Q: What does r²SCAN+U give for Sc2AlVO6 in R3, No. 146?
A: The volume is 10 Å³ per atom.

Task: estimate the r²SCAN+U result for FeRhF6 in R-3, No. 148.
Answer: electron density of states mass 5.0 m_e, effective density of conduction states at 300 K 2.8e+20 per cm³, distance to the next conduction band of its spin 0.00 eV, distance to the conduction bottom of the other spin 0.98 eV, hole mass 8.6 m_e and hole density of states mass 17 m_e

Task: estimate the r²SCAN+U result for Pb2NiPuO8 in Cmmm, No. 65.
Answer: volume 13 Å³ per atom

Q: What does r²SCAN+rVV10 give for ordered NiTe1.5Se0.5 in C2/m, No. 12?
A: The plasma frequency is 4.14 eV, the rms Fermi velocity is 5.42 ×10⁵ m/s, the resistivity times mean free path is 16.6 ×10⁻¹⁶ Ω m², the lowest plasma frequency is 4.03 eV, the highest plasma frequency is 4.24 eV and the resistivity times mean free path along best axis is 15.9 ×10⁻¹⁶ Ω m².

Task: estimate the r2SCAN result for Y2MgAu4In in P4/mmm, No. 123.
Answer: plasma frequency 5.76 eV, rms Fermi velocity 7.72 ×10⁵ m/s, resistivity times mean free path 12.1 ×10⁻¹⁶ Ω m², lowest plasma frequency 5.72 eV, highest plasma frequency 5.85 eV and resistivity times mean free path along best axis 11.9 ×10⁻¹⁶ Ω m²

Task: estimate the r²SCAN, from the optical spectrum result for Mn3B in Cmcm, No. 63.
Answer: plasma energy of the free electrons 1.90 eV

Task: estimate the r2SCAN result for VRu2Ir in P1, No. 1.
Answer: energy of formation -0.3 eV per atom

Q: What does r2SCAN give for Rh2Ir7Pt in P-1, No. 2?
A: The reflectance (450 nm) is 76 %, the reflectance (550 nm) is 76 %, the reflectance (633 nm) is 77 % and the reflectance (650 nm) is 77 %.

Task: estimate the optB88-vdW result for AuCu2Zn in P4/mmm, No. 123.
Answer: energy of formation -0.1 eV per atom

Q: What does r²SCAN+rVV10 give for Na2PbHfCl8 in P2/m, No. 10?
A: The field gradient Vzz (Na) is 0.60 ×10²¹ V/m², the field gradient's asymmetry (Na) is 0.27, the quadrupole coupling size (Na) is 1.51 MHz, the highest NQR line (Na) is 0.766 MHz, the field gradient Vzz (Pb) is -38.9 ×10²¹ V/m² and the field gradient's asymmetry (Pb) is 0.36.

Task: estimate the r2SCAN result for Zr2RuO6 in P1, No. 1.
Answer: energy of formation -2.8 eV per atom

Q: What does HSE06 give for Ti5Pt3Ni2Ge5 in C2, No. 5 (pressurized to 5 GPa)?
A: The calculated smallest direct gap is 1.290 eV.